r²SCAN gives Ba2SrIn2 [P-3m1] a partial DOS of Ba 5d states at E<sub>F</sub> per eV and Ba atom of 0.31, a partial DOS of Sr 4d states at E<sub>F</sub> per eV and Sr atom of 0.13, a partial DOS of In 5s states at E<sub>F</sub> per eV and In atom of 0.025 and a partial DOS of In 5p states at E<sub>F</sub> per eV and In atom of 0.21.
r²SCAN predicts that YMg<sub>15</sub> intermetallic [P-6m2, No. 187] has a partial DOS of Y 4d states at E<sub>F</sub> per eV and Y atom of 1.95.
r2SCAN+U gives La2CoO5 [Pnma] a partial DOS of La 5d states at E<sub>F</sub> per eV and La atom of 0.017, a partial DOS of La 4f states at E<sub>F</sub> per eV and La atom of 0.015, a partial DOS of Co 3d states at E<sub>F</sub> per eV and Co atom of 0.31 and a partial DOS of O 2p states at E<sub>F</sub> per eV and O atom of 0.27.
r²SCAN predicts that Y4CuIn [P21/m] has a partial DOS of Y 4d states at E<sub>F</sub> per eV and Y atom of 0.78, a partial DOS of Cu 3d states at E<sub>F</sub> per eV and Cu atom of 0.082, a partial DOS of In 5s states at E<sub>F</sub> per eV and In atom of 0.020 and a partial DOS of In 5p states at E<sub>F</sub> per eV and In atom of 0.32.
r²SCAN gives AlB2-type YbSi<sub>2</sub> a partial DOS of Yb 5d states at E<sub>F</sub> per eV and Yb atom of 0.28, a partial DOS of Yb 4f states at E<sub>F</sub> per eV and Yb atom of 0.38 and a partial DOS of Si 3p states at E<sub>F</sub> per eV and Si atom of 0.16.
r2SCAN+rVV10 predicts that Ba<sub>2</sub>Y<sub>3</sub>Se<sub>6</sub> (barium yttrium selenide) [C2/m, No. 12] has a partial DOS of Ba 5d states at E<sub>F</sub> per eV and Ba atom of 0.41, a partial DOS of Y 4d states at E<sub>F</sub> per eV and Y atom of 0.58 and a partial DOS of Se 4p states at E<sub>F</sub> per eV and Se atom of 0.037.
r²SCAN predicts that TiCrB4 [P6/mmm] has a partial DOS of Ti 3d states at E<sub>F</sub> per eV and Ti atom of 0.40, a partial DOS of Cr 3d states at E<sub>F</sub> per eV and Cr atom of 0.94 and a partial DOS of B 2p states at E<sub>F</sub> per eV and B atom of 0.086.
r²SCAN predicts that Mg4Ga [Imma] has a partial DOS of Ga 4s states at E<sub>F</sub> per eV and Ga atom of 0.064 and a partial DOS of Ga 4p states at E<sub>F</sub> per eV and Ga atom of 0.50.
r²SCAN predicts that Ni<sub>5</sub>InGa<sub>2</sub> intermetallic [I4/mmm, No. 139] has a partial DOS of Ni 3d states at E<sub>F</sub> per eV and Ni atom of 0.64, a partial DOS of In 5s states at E<sub>F</sub> per eV and In atom of 0.098, a partial DOS of In 5p states at E<sub>F</sub> per eV and In atom of 0.21, a partial DOS of Ga 4s states at E<sub>F</sub> per eV and Ga atom of 0.023 and a partial DOS of Ga 4p states at E<sub>F</sub> per eV and Ga atom of 0.29.
r²SCAN predicts that Sc<sub>2</sub>Pt<sub>2</sub>Zn intermetallic [Immm, No. 71] has a partial DOS of Sc 3d states at E<sub>F</sub> per eV and Sc atom of 1.03, a partial DOS of Pt 5d states at E<sub>F</sub> per eV and Pt atom of 0.13 and a partial DOS of Zn 3d states at E<sub>F</sub> per eV and Zn atom of 0.011.
r²SCAN gives Pt<sub>2</sub>CuAu intermetallic [R-3m, No. 166] a partial DOS of Pt 5d states at E<sub>F</sub> per eV and Pt atom of 0.58, a partial DOS of Cu 3d states at E<sub>F</sub> per eV and Cu atom of 0.17 and a partial DOS of Au 5d states at E<sub>F</sub> per eV and Au atom of 0.073.
r²SCAN gives Ba<sub>3</sub>Ag<sub>11</sub> intermetallic [Immm, No. 71] a partial DOS of Ba 5d states at E<sub>F</sub> per eV and Ba atom of 0.55 and a partial DOS of Ag 4d states at E<sub>F</sub> per eV and Ag atom of 0.028.
r²SCAN predicts that LaMg<sub>14</sub>Al intermetallic [P-6m2, No. 187] has a partial DOS of La 5d states at E<sub>F</sub> per eV and La atom of 1.94, a partial DOS of La 4f states at E<sub>F</sub> per eV and La atom of 0.068 and a partial DOS of Al 3p states at E<sub>F</sub> per eV and Al atom of 0.83.
r²SCAN predicts that La<sub>12</sub>InGe<sub>5</sub> (lanthanum indium germanide) [Immm, No. 71] has a partial DOS of La 5d states at E<sub>F</sub> per eV and La atom of 0.98, a partial DOS of La 4f states at E<sub>F</sub> per eV and La atom of 0.082, a partial DOS of In 5s states at E<sub>F</sub> per eV and In atom of 0.007, a partial DOS of In 5p states at E<sub>F</sub> per eV and In atom of 0.33, a partial DOS of Ge 4s states at E<sub>F</sub> per eV and Ge atom of 0.013 and a partial DOS of Ge 4p states at E<sub>F</sub> per eV and Ge atom of 0.15.
r²SCAN predicts that Ta<sub>4</sub>GeC<sub>2</sub>As [P-6m2, No. 187] has a partial DOS of Ta 5d states at E<sub>F</sub> per eV and Ta atom of 0.34, a partial DOS of Ge 4s states at E<sub>F</sub> per eV and Ge atom of 0.022, a partial DOS of Ge 4p states at E<sub>F</sub> per eV and Ge atom of 0.12, a partial DOS of C 2p states at E<sub>F</sub> per eV and C atom of 0.073, a partial DOS of As 4s states at E<sub>F</sub> per eV and As atom of 0.013 and a partial DOS of As 4p states at E<sub>F</sub> per eV and As atom of 0.11.
r²SCAN predicts that SrGa2Ge [Pnma] has a partial DOS of Sr 4d states at E<sub>F</sub> per eV and Sr atom of 0.24, a partial DOS of Ga 4s states at E<sub>F</sub> per eV and Ga atom of 0.033, a partial DOS of Ga 4p states at E<sub>F</sub> per eV and Ga atom of 0.20, a partial DOS of Ge 4s states at E<sub>F</sub> per eV and Ge atom of 0.061 and a partial DOS of Ge 4p states at E<sub>F</sub> per eV and Ge atom of 0.17.